Simulation summary

With r2SCAN, we obtain for VCo3Cu (R-3m) (remark: the magnetic order is undecided) a net moment of 0.00 μB per formula unit.
With r2SCAN, we obtain for B2SeS (R-3m) a net moment of 0.00 μB per formula unit.
Calculations on triclinic Lu15Ti7WO40H (P1) with r2SCANh yield a net moment of 0.00 μB per formula unit.
With r2SCAN, we obtain for cubic NiScSb (F-43m) a net moment of 0.00 μB per formula unit.